Crystal	Symmetry	Case	Functional	Remark	Result
AgIn4AlSe8	P-42m	-	PBEsol	-	electron band mass 0.10 m0
La6Co2Ru	C2/m	-	r2SCAN	-	per-atom electron population of the occupied Ru(4d) states 7.4; mean energy of the filled ruthenium 4d states measured from the Fermi level -2.07 eV
C14H14Sn	P-1	-	HSE06	-	computed Eg (direct) 3.59 eV; bandgap calculated with spin–orbit coupling (SOC) 3.47 eV; computed smallest direct gap including spin–orbit coupling (SOC) 3.59 eV
YScO2Se	P21/m	N on Se's site	HSE06	further charges may be stable	(+2/+1) charge transition level above the VBM 0.33 eV; (+2/+1) charge transition level below the CBM 2.91 eV; (+1/−1) charge transition level above the VBM 1.07 eV; (+1/−1) charge transition level below the CBM 2.18 eV
Ta5Fe4Ru	P4/mmm	99Ru Mössbauer parameters	r2SCAN	-	chemical isomer shift of Ru relative to ruthenium metal 0.03 mm/s; signed quadrupole coupling constant (QCC) of Ru -0.06 mm/s; electric field gradient Vzz at Ru -0.80 ×10²¹ V/m²; ηQ(Ru) 0.00
Ni(NH3)4(SCN)2	C2/m	-	r²SCAN+rVV10 shifted to the HSE06 gap	-	RI (long-wavelength limit) 1.71; electronic dielectric constant 2.94; n at 589 nm 1.74; optical birefringence (λ → ∞) 0.377; double refraction for 589 nm light 0.408; Abbe number (νd) 35
B2 YIn	Pm-3m	-	r2SCAN	-	root-mean-square displacement of Y along one axis at 0 K 0.044 Å; root-mean-square displacement of In along one axis at 0 K 0.044 Å
anatase TiO2	I41/amd	Nb on Ti's site next to interstitial H	HSE06	shallow levels aren't counted	sole stable charge state q 2 e
Ti2HfRh3	P4/mmm	at the lattice parameters of Ti2NbRh3	r2SCAN	-	ρλ figure of merit for c-axis transport 17.80 10⁻¹⁶ Ω m²
Y2MnIr4Ge3	P-4m2	-	r2SCAN	-	density of states at the Fermi level with spin-orbit coupling 0.46 per eV per atom
Ti2Ta5	I4/mmm	under biaxial strain of -1.2% in the (100) plane	PBEsol	-	computed energy band gap 0.0 eV
ScMgNiZn	F-43m	-	r2SCAN	-	shear elastic modulus 45.2 GPa; Young's modulus 116 GPa; ν 0.28; density 5.01 g cm⁻³; bulk modulus −V(∂P/∂V) 89.6 GPa; universal anisotropy factor AU 0.81